First-principles data

Task: estimate the r2SCAN result for Rh6Zn5Sb [Immm].
Answer: elastic constant (C44) 106 GPa, elastic constant (C55) 60.0 GPa and elastic constant (C66) 106 GPa

Q: What does r2SCAN+rVV10 give for C14H16N2O6 [P21/c]?
A: The energy above hull is 193 meV/atom, the cohesive energy is 4.90 eV/atom and the density is 1.53 g/cm³.

Q: What does r2SCAN+U give for FeSb4O12 [P1]?
A: The electron density of states mass is 15 m_e, the effective density of conduction states at 300 K is 1.4e+21 per cm³, the distance to the next conduction band of its spin is 1.41 eV, the hole mass is 11 m_e, the hole density of states mass is 8.8 m_e and the effective density of valence states at 300 K is 6.5e+20 per cm³.

Task: estimate the r2SCAN result for hexagonal Sc3P2Te [P63/mmc].
Answer: resistivity at 300 K 19.0 μΩ cm

Task: estimate the r2SCAN result for Ag3AuCd2Ge2S4Se4 [C2].
Answer: hole mass (harmonic mean over directions) 0.767 m_e

Task: estimate the r2SCAN result for Pt8Al2Si [C2/m].
Answer: volume 15.2 Å³ per atom

Q: What does r2SCAN + spin-orbit coupling give for negative charge carriers (e⁻) in rhombohedral Cs2NaAl3F12 [R-3m]?
A: The Seebeck coefficient at 300 K (doping 1e+18 per cm³) is -403 μV/K, the Seebeck coefficient at 300 K (doping 1e+19 per cm³) is -212 μV/K and the Seebeck coefficient at 300 K (doping 1e+20 per cm³) is -68 μV/K.

Q: What does r2SCAN+rVV10 give for orthorhombic K3FeAs2 [Ibam]?
A: The electrons per atom (filled shells, K 3p) is 6.0, the band centre from the valence band top (filled shells, K 3p) is -15.05 eV, the electrons per atom (filled shells, Fe 3d) is 6.4, the band centre from the valence band top (filled shells, Fe 3d) is -3.57 eV, the electrons per atom (filled shells, As 4s) is 1.8 and the band centre from the valence band top (filled shells, As 4s) is -10.05 eV.